4Ha-TaSe2 by r²SCAN+rVV10 → net magnetic moment μ 0.26 μ_B/atom
Ir12Co2Ni in I4/m, -0.8% biaxial strain in the (001) plane by PBEsol+SOC → net magnetic moment μ 0.21 μ_B/atom
C16H38Cl2CuN6O8 in P-1 by r²SCAN+rVV10 → net magnetic moment μ 0.01 μ_B/atom
Ti2VO5 in Cc by r²SCAN+U → net magnetic moment μ 0.00 μ_B/atom
TlBaNpCl6 in P-31c by r²SCAN+U → net magnetic moment μ 0.44 μ_B/atom
V2GaS4 in I41/amd, -1% uniaxial strain along [110] by PBEsol → net magnetic moment μ 0.00 μ_B/atom
K2Ba2O3 in C2/m by r2SCAN → net magnetic moment μ 0.00 μ_B/atom
TiVCr in I4mm by r2SCAN → net magnetic moment μ 0.00 μ_B/atom
Sr3CaAl2Ir2SbAsO6 in P4mm by r2SCAN → net magnetic moment μ 0.00 μ_B/atom
Tl3La3NpS8 in R-3m by r²SCAN+rVV10 → net magnetic moment μ 0.00 μ_B/atom
SrGa2PaI8 in P2/m by r²SCAN+rVV10 → net magnetic moment μ 0.08 μ_B/atom
CuAl2-type FeSn2 by r2SCAN → net magnetic moment μ 0.00 μ_B/atom
NaScTi2O6 in Pmc21 by PBE0 → net magnetic moment μ 0.00 μ_B/atom
Co3Ni in P63/mmc, -0.8% uniaxial strain along [1-100] by r2SCAN → net magnetic moment μ 1.50 μ_B/atom
Y2ScZn3 in P-3m1 by r2SCAN → net magnetic moment μ 0.00 μ_B/atom
BiCrO4 in P2/c by r²SCAN+U+rVV10 → net magnetic moment μ 0.17 μ_B/atom